Q: What does DFT-r2SCAN give for Ni2Ge (dinickel germanide) (Pnma, orthorhombic)?
A: The lowest principal value of ρe-ph at 300 K from the r2SCAN functional is 21.22 μΩ-cm.